Simulation summary

formula  symmetry  method  result
cubic Rb₄SrCd₃F₁₂  Im3̄m, cubic  r2SCAN  first-neighbor distance r(Cd–F) 2.16 Å; first-neighbor distance r(Sr–F) 2.33 Å; first-neighbor distance r(Rb–F) 3.18 Å
Cr3GeN  P-421m  r2SCAN  first-neighbor distance r(Cr–N) 2.01 Å; first-neighbor distance r(Cr–Ge) 2.58 Å
Ti5GaSi2  I4/mcm  r2SCAN  shortest Si–Si distance 2.42 Å; first-neighbor distance r(Ti–Si) 2.57 Å; first-neighbor distance r(Ti–Ga) 2.73 Å
tetragonal FePt₁₂Al₃  P4/mmm, tetragonal  r2SCAN  first-neighbor distance r(Pt–Al) 2.74 Å; first-neighbor distance r(Fe–Pt) 2.75 Å; shortest Pt–Pt distance 2.75 Å
monoclinic Mg₃Zr₂TiN₆  C2/m, monoclinic  r2SCAN  first-neighbor distance r(Ti–N) 2.11 Å; first-neighbor distance r(Mg–N) 2.18 Å; first-neighbor distance r(Zr–N) 2.18 Å
Ge8Te7Se  R3m  r2SCAN+rVV10  first-neighbor distance r(Ge–Se) 2.62 Å; first-neighbor distance r(Ge–Te) 2.79 Å
tetragonal TaCuGa  I4/mmm, tetragonal  r2SCAN  first-neighbor distance r(Cu–Ga) 2.46 Å; first-neighbor distance r(Ta–Ga) 2.63 Å
monoclinic MgWO₄  C2/c, monoclinic  r2SCAN  first-neighbor distance r(W–O) 1.78 Å; first-neighbor distance r(Mg–O) 1.99 Å
triclinic NaIn₂TiI₆  P1, triclinic  r2SCAN+U+rVV10  first-neighbor distance r(Ti–I) 2.81 Å; first-neighbor distance r(Na–I) 3.08 Å; first-neighbor distance r(In–I) 3.44 Å
YbIrGe3  I4mm  r2SCAN  first-neighbor distance r(Ir–Ge) 2.36 Å; first-neighbor distance r(Yb–Ge) 3.20 Å
AuBe  P213  r2SCAN  first-neighbor distance r(Au–Be) 2.50 Å
triclinic C₂H₇K₂NO₁₃V₂  P1̄, triclinic  r2SCAN+U+rVV10  first-neighbor distance r(K–O) 2.65 Å
tetragonal TiTa₂O₆  P4₂/mnm, tetragonal  r2SCAN  first-neighbor distance r(Ta–O) 1.99 Å; first-neighbor distance r(Ti–O) 2.09 Å
V4GaPN2  P-6m2  r2SCAN  first-neighbor distance r(V–N) 1.99 Å; first-neighbor distance r(V–P) 2.40 Å; first-neighbor distance r(V–Ga) 2.72 Å
tetragonal BaSrGa  I4mm, tetragonal  r2SCAN+rVV10  first-neighbor distance r(Sr–Ga) 3.31 Å; first-neighbor distance r(Ba–Ga) 3.48 Å
orthorhombic LuPd₂Si  Pnma, orthorhombic  r2SCAN  first-neighbor distance r(Pd–Si) 2.46 Å; first-neighbor distance r(Lu–Si) 2.90 Å